DFT results

## UPt4B (space group P6/mmm), +0.5% biaxial strain in the (11-20) plane
r2SCAN results
remark: doubtful
mean in-plane stress, positive in tension: 1.278 GPa